Simulation summary

Compound, Space group, Theory, Bader partial charge averaged over Fe sites [e], Bader partial charge averaged over Pt sites [e]
FePt, Pmma, r²SCAN, 0.82, -0.82